First-principles data

Formula & Symmetry & System & Theory & Remark & Result \\
\hline
hexagonal FeGa2La6 & No. 189 & - & r2SCAN & - & resistivity times mean free path along worst axis 48.0 ×10⁻¹⁶ Ω m² \\
tetragonal BaF8Re & No. 129 & - & r2SCAN & - & field gradient Vzz (Ba) 8.26 ×10²¹ V/m²; field gradient's asymmetry (Ba) 0.00; quadrupole coupling size (Ba) 47.1 MHz; highest NQR line (Ba) 23.6 MHz; field gradient Vzz (Re) -19.5 ×10²¹ V/m²; field gradient's asymmetry (Re) 0.00 \\
Cu3O2(BO3) & P21/c & - & r2SCAN & - & field gradient Vzz (B) 2.52 ×10²¹ V/m²; field gradient's asymmetry (B) 0.09; quadrupole coupling size (B) 2.47 MHz; highest NQR line (B) 1.24 MHz \\
FeSi-type RhSn & - & neutral missing tin atom, Sn-rich growth conditions & r2SCAN & - & unrelaxed formation energy 2.98 eV; change of net moment 0.0 μB \\
rhombohedral Mo3Nb3Pt2 & No. 155 & - & SevenNet-l3i5 (machine-learned potential) & - & lowest optical phonon at the zone centre (negative if imaginary) 75.12 cm⁻¹ \\
orthorhombic Se3Y2 & No. 70 & missing yttrium atom, 16g site at (0.12, 0.12, 0.38) & r2SCAN+rVV10 with HSE06 band edges & further charges may be stable & unpaired electrons (charge +1) 0.00; unpaired electrons (charge -1) 0.00; unpaired electrons (charge -2) 1; unpaired electrons (charge -3) 0.00 \\
triclinic FeO7S & No. 2 & - & r2SCAN+rVV10 & metallic, and in good metals electrons carry most of the heat & bulk over shear modulus 1.39; longitudinal sound speed 3.65 km/s; transverse sound speed 2.21 km/s; mean sound speed 2.44 km/s; Debye temperature 309 K; minimum lattice thermal conductivity 0.81 W/(m K) \\
tetragonal O2Ta & No. 141 & - & r2SCAN & - & interband ε2 (3 eV) 4.6; interband ε2 (5 eV) 2.2 \\
(0001)-oriented trigonal Co2Ga2Ge surface & No. 164 & Ga-terminated, with Co beneath & r2SCAN & - & outer atoms move out from slab middle (Ga) -0.02 Å \\
KAl2(PO4)2(OH)·4H2O & Pba2 & - & r2SCAN+rVV10 shifted to the HSE06 gap & - & onset of direct absorption at 1 per μm 7.76 eV; computed onset above band gap 0.84 eV; onset of direct absorption at 10 per μm 8.81 eV; direct absorption at 589 nm 0.00 per μm; efficiency of an ideal solar cell 0.5 μm thick by direct absorption 0.0 % \\
monoclinic Cu6Pd2Pt & No. 12 & - & r2SCAN & - & elastic constant (C44) 84.3 GPa; elastic constant (C55) 47.0 GPa; elastic constant (C66) 75.7 GPa; elastic constant (C15) 21.7 GPa; elastic constant (C25) 4.7 GPa; elastic constant (C35) -30.0 GPa \\
tetragonal GdLaO8V2 & No. 119 & - & r2SCAN & - & site moments (Gd) 6.90 μB \\
orthorhombic Ga3Ge2Mg8 & No. 65 & - & r2SCAN & - & shear modulus 32.8 GPa; Young's modulus 81.1 GPa; Poisson ratio 0.24; density 3.35 g/cm³; hydrostatic bulk modulus 51.1 GPa; universal anisotropy index 0.15 \\
tetragonal Cl6NaPu2 & No. 136 & - & r2SCAN+rVV10 & - & distance to the next valence band of its spin 0.00 eV \\
amorphous Al3O3N & - & electrons trapped by the film itself, mean over sites & HSE06 & this method failed its lab check in oxides; a learned potential made the glass & transition level above valence band (-1/-2) 4.18 eV; transition level below conduction band (-1/-2) 0.39 eV \\
tetragonal BiOSbSr4 & No. 107 & temp. 300 K & r2SCAN+rVV10 & - & lattice thermal conductivity 2.1 W/(m K); isotopically pure lattice thermal conductivity 2.1 W/(m K); lattice thermal conductivity in 100 nm grains 1.5 W/(m K); lattice thermal diffusivity 1.6 mm²/s; isochoric heat capacity 1.29 MJ/(m³ K); heat capacity weighted anharmonic linewidth percent of frequency 3.5 \\
orthorhombic AsPRu & No. 31 & - & r2SCAN & - & elastic constant (C44) 160 GPa; elastic constant (C55) 89.7 GPa; elastic constant (C66) 167 GPa \\
LiCu2Sn & Pmmn & - & r2SCAN & - & density 7.23 g/cm³; energy above competing phases 54 meV/atom; cohesive energy 3.30 eV/atom; states at Fermi level 0.26 per eV per atom \\
L10 PtV & - & (100)-plane biaxial strain: +4.5%, cell clamped out of plane & HSE06 & - & lowest optical phonon at the zone centre (negative if imaginary) 128.6 cm⁻¹ \\
tetragonal Ag6InSb & No. 139 & - & OFR2 & - & computed band gap 0.00 eV \\
monoclinic Pt2SeTe3Y6 & No. 12 & - & r2SCAN+rVV10 & - & resistivity times mean free path along worst axis 45.6 ×10⁻¹⁶ Ω m² \\
triclinic AgK2Np2Se6 & No. 2 & - & r2SCAN+rVV10 & - & nearest neighbours (Ag–Se) 2.74 Å; nearest neighbours (Np–Se) 2.78 Å; nearest neighbours (K–Se) 3.23 Å \\
Nb3B4 & Immm & +1.5% shear strain between [010] and [001] & r2SCAN & - & lowest optical phonon at the zone centre (negative if imaginary) 197.5 cm⁻¹ \\
cubic K2O (110)/orthorhombic Rb2S3 (110) interface, lattice match 2 & - & - & r2SCAN+rVV10 & - & work of separation 0.394 J/m²; shortest distance across 2.63 Å; interface dipole -0.0795 eV \\
orthorhombic Ca2CuIr2 & No. 71 & - & r2SCAN & - & states at the Fermi level per eV per atom of its element (Ca 3d) 0.15; states at the Fermi level per eV per atom of its element (Ir 5d) 0.44; states at the Fermi level per eV per atom of its element (Cu 3d) 0.063 \\
monoclinic Fe9Ge & No. 12 & - & PBEsol & - & volume 11.1 Å³ per atom \\
hexagonal Cs2O12TeW3 & No. 173 & - & revTPSS & - & elastic constant C33 38.0 GPa; elastic constant C44 13.6 GPa; elastic constant C66 45.4 GPa \\
Sr2B2O5 & P21/c & - & r2SCAN & - & isochoric specific heat at 298 K 0.538 J/(g K) \\
GaAl4Sb5 & I-4 & - & PBEsol & doubtful & static dielectric constant 14.2 \\
monoclinic Ce5N6Y & No. 12 & - & r2SCAN & - & resistivity times mean free path along worst axis 20.5 ×10⁻¹⁶ Ω m²; spin polarisation of current -57 % \\
tetragonal GdPtSi & No. 109 & - & r2SCAN & metallic, and in good metals electrons carry most of the heat & bulk over shear modulus 2.91; longitudinal sound speed 4.26 km/s; transverse sound speed 2.07 km/s; mean sound speed 2.32 km/s; Debye temperature 253 K; minimum lattice thermal conductivity 0.63 W/(m K) \\
rhombohedral Ru4Sn2TaY & No. 166 & - & r2SCAN & - & density 11.30 g/cm³; cohesive energy 5.95 eV/atom; states at Fermi level 0.03 per eV per atom \\